Simulation summary

formula & symmetry & method & remark & net moment per formula unit [μB] \\
\hline
SrHfN2 & No. 129 & r²SCAN & - & 0.00 \\
La4Pt2Au & No. 15 & r²SCAN & - & 0.00 \\
CrTi2O6 & No. 109 & r2SCAN+U & the magnetic order is undecided & 2.00 \\
Ca2HgCdSe4 & I-42m & r2SCAN+rVV10 & - & 0.00 \\
Y2Te3 & No. 70 & r²SCAN & - & 0.00 \\
NiAu5 & No. 65 & r²SCAN & - & 0.00 \\
CaSc2Te4 & No. 62 & r²SCAN & - & 0.00 \\
Ta2MoSe4S2 & No. 156 & r2SCAN+rVV10 & - & 1.58 \\
CuNiO2 & C2/m & PBEsol+SOC & other calculations of this phase find no net moment & 1.00 \\
Bi2CrMnO6 & C2/c & PBE+U & another spin order may be lower & 7.0 \\
CaCuNiTe3 & No. 143 & r²SCAN & the magnetic order is undecided & 0.15 \\
Ba3NiSb2O9 & P63mc & PBE0 & in its own antiferromagnetic order & 0.00 \\
Sc2Be4C5 & No. 12 & r²SCAN & - & 0.00 \\
LaTeI & No. 62 & GGA-PBE & - & 0.00 \\
Sc2IrCrO8 & No. 65 & vdW-DF-cx & other calculations of this phase find no net moment & 2.60 \\
AgHg(SeO4)2 & P-1 & r²SCAN & - & 0.00 \\
PSF3 & Pnma & r2SCAN+D3 & - & 0.00 \\
HfMoZr6O16 & No. 23 & r²SCAN & another spin order may be lower & 2.00 \\
NdFe12B6 & No. 166 & r²SCAN & 4f moments left out & 25.81 \\
Co2Ag2Cd9 & No. 42 & GGA-PBE & another spin order may be lower & 3.21 \\
MoGe2 & Fddd & r²SCAN & - & 0.00 \\
CsUZrTe5 & No. 51 & PBEsol+SOC & doubtful; other calculations of this phase find no net moment & 1.39 \\
MnGaPa2O8 & No. 12 & r²SCAN & - & 0.00 \\
SrLaOs2Ir2Si4 & No. 99 & r²SCAN & - & 0.00 \\
KSbO & No. 11 & vdW-DF3-opt2 & - & 0.00 \\
Rh(NO2)3 & No. 146 & r²SCAN & - & 0.00 \\
Li3Mg5SnBi3 & No. 160 & HSE & - & 0.00 \\
Zr8CuCd & No. 123 & GGA-PBEsol & - & 0.00 \\
LaCo2B2C & No. 139 & r²SCAN & - & 0.00 \\
Sc8Hf7WN16 & No. 166 & r²SCAN & - & 0.00 \\
CaTiIr & P4/nmm & r²SCAN & - & 0.2 \\
La2ScGaO6 & No. 14 & r²SCAN & - & 0.00 \\